DFT results

formula & space group & theory & result \\
\hline
ZrS3 & P21/m & LDA & volume of the unit cell 156.2 Å³; number of formula units Z 2 \\
BaAl4 & I4/mmm & PET-OMat-S (machine-learned potential) & volume of the unit cell (Z = 2) 237.5 Å³ \\